Computed values

V2CP2 [C2/m] was studied in PBEsol+DMFT, where its Sommerfeld coefficient equals 5.600 mJ/(mol K²).